Calculated properties

InGa7O12 (space group P-1) by r2SCANh -> net magnetic moment 0.00 μB per formula unit